Calculated properties

1. InAlMg$_{5}$Ca in C2/c, no. 15: HISS volume of the conventional unit cell 763.3 Å³, number of formula units Z 4